First-principles data

formula & symmetry & method & entropy at 298.15 K [J/(mol K)] & experimental value \\
\hline
IrPd & P-6m2 & PET-OMAD-S (machine-learned potential) & 72.56 & - \\
CaMg$_3$ & No. 194 & PBEsol & 139.52 & - \\
tetragonal ZrOS & - & r²SCAN & 58.95 & - \\
GaSb & No. 166 & PBEsol & 78.42 & GaSb (F-43m): standard entropy = 76.1 J/(mol K) (298 K) \\
AuPd & No. 187 & PBEsol & 82.60 & - \\
LiBaAs & No. 187 & PBEsol & 107.82 & - \\
ordered Si$_{0.5}$Ge$_{0.5}$ & No. 164 & PBEsol & 25.96 & - \\
WC-type RuB & - & PBEsol & 31.18 & - \\
La$_2$O$_2$Te & No. 139 & PET-OMAD-S (machine-learned potential) & 170.40 & - \\